Computed values

formula  space group  functional  remark  total spin moment [μB/formula unit]
Cs₂O₄S  P3̄m1  r²SCAN  -  0.00
Sc₄YZr  Amm2  r²SCAN  -  0.00
perovskite LuMnO₃  -  r²SCAN+U  -  4.0
BaCsP  P6₃/mmc  r²SCAN+rVV10  -  0.00
Mn₂SnTe₄  Cmmm  GGA-PBEsol  not the ground state  0.00
O₈Re₂Zn  P3̄m1  optB86b-vdW  -  0.00
MnCoPd3Ni3  P-4m2  GGA-PBE  another spin order may be lower  8.49
BaO₆SrTeZn  R3̄  r²SCAN+rVV10  -  0.00
Be₃Cd₂P₁₀Si₅  C2  GGA-PBE  -  0.00
rhombohedral S₂W  -  r²SCAN+D4  -  0.00
thortveitite-type Mn₂O₇P₂  -  r²SCAN+U  -  0.00
VTe  Cmcm  PBE0-1/3  -  0.00
Ba2PtH6  I4/mmm  r²SCAN  -  0.00
BaCu₂EuF₂Se₂  P4mm  HSE  -  7.00
double half-Heusler FeNiSb₂Ti₂  -  GGA-PBE  -  0.00
Cd₄S₅Zn  R3m  HSE06+D3  -  0.00
Bi₂Sr  Cmcm  r²SCAN+rVV10  -  0.00
CoO₁₀P₂V₂  P2₁/c  PBE+U  other calculations of this phase find no net moment  5.00
Ti3ReAl2  P-3m1  r²SCAN  the magnetic order is undecided  0.00
HoNaO₂  R3̄m  HSE  other calculations of this phase find no net moment  4.0
Cs₂Pt₂Sn  Immm  GGA-PBE  -  0.00
Cu₃FeLu₂O₆  C2/m  r²SCAN+U  -  0.00
NaMgAlH6  R3  r²SCAN  -  0.00
Br₂SeSn₂  P2₁/m  r²SCAN+rVV10  -  0.00
CuIrLi₂Zn₂  P3̄m1  r²SCAN  -  0.00
MnRu₃Si₄  R3  r²SCAN  -  3.1
Bi₈Te₃  R3̄m  r²SCAN+rVV10  -  0.00
MoCrNi14  P4/mmm  r²SCAN  -  2.9
Li2MnNiO4  Imma  PBE+U  -  1.00
InOF  F-43m  r²SCAN  -  0.00
Ni4B3  C2/c  r²SCAN  -  0.00
AlLi₂O₄V  Pmmn  GGA-PBEsol  another spin order may be lower  2.0